{"compound": "Ga-doped Ge (10^19.75 cm⁻³) grown at 900 °C", "method": "r2SCAN", "remark": "an upper limit", "log10 of the number of compensating elementary charges per cm³": 12}